Computed values

Calculations on Al2 Ba1 Te4 [I422] (element: Ba) with PBEsol, harmonic, at constant volume yield a harmonic heat capacity at 298 K by PBEsol of 165.2 J/(mol K).
Calculations on ThIrSi3 [I4mm] (element: Ir) with PBEsol, harmonic, at constant volume yield a harmonic heat capacity at 298 K by PBEsol of 111.0 J/(mol K).
With PBEsol, harmonic, at constant volume, we obtain for Cu1 O3 Tm1 [R3c] a harmonic heat capacity at 298 K by PBEsol of 100.5 J/(mol K).
With PBEsol, harmonic, at constant volume, we obtain for Nb1 Sn1 Ta1 [Cmcm] (element: Sn) a harmonic heat capacity at 298 K by PBEsol of 71.4 J/(mol K).
Calculations on Au1 Bi2 Lu3 Tm3 [P-62m] with PBEsol, harmonic, at constant volume yield a harmonic heat capacity at 298 K by PBEsol of 221.4 J/(mol K).
Calculations on NaCl-type thorium monoselenide (ThSe) (at: X) with PBEsol, harmonic, at constant volume yield a harmonic heat capacity at 298 K by PBEsol of 47.8 J/(mol K).
Calculations on Ca3Y5Cu2Zn2 [P4/mmm] (element: Ca) with PBEsol, harmonic, at constant volume yield a harmonic heat capacity at 298 K by PBEsol of 292 J/(mol K).
With PBEsol, harmonic, at constant volume, we obtain for B1 Ir3 Sc1 [Pm-3m] (element: Ir) a harmonic heat capacity at 298 K by PBEsol of 105.5 J/(mol K).
With PBEsol, harmonic, at constant volume, we obtain for C2 K3 Pd1 [P-31m] a harmonic heat capacity at 298 K by PBEsol of 129.6 J/(mol K).
Calculations on Hf1 Hg1 Zn1 [P6<sub>3</sub>/mmc] with PBEsol, harmonic, at constant volume yield a harmonic heat capacity at 298 K by PBEsol of 72.6 J/(mol K).
With PBEsol, harmonic, at constant volume, we obtain for Lu1 Ni1 Si3 [Cmmm] (element: Ni) a harmonic heat capacity at 298 K by PBEsol of 108.5 J/(mol K).
With PBEsol, harmonic, at constant volume, we obtain for Ba1 Cu2 Ho1 O5 [P4/mmm] a harmonic heat capacity at 298 K by PBEsol of 189.9 J/(mol K).
With PBEsol, harmonic, at constant volume, we obtain for CaLaTc4Si4 [P4/mmm] a harmonic heat capacity at 298 K by PBEsol of 222 J/(mol K).
With PBEsol, harmonic, at constant volume, we obtain for C1 O4 Ta1 [Cmmm] a harmonic heat capacity at 298 K by PBEsol of 99.6 J/(mol K).
With PBEsol, harmonic, at constant volume, we obtain for TaRhGe [Pnma] (element: Ge) a harmonic heat capacity at 298 K by PBEsol of 69.9 J/(mol K).
With PBEsol, harmonic, at constant volume, we obtain for C2 Lu1 Nb1 [R-3m] a harmonic heat capacity at 298 K by PBEsol of 75.6 J/(mol K).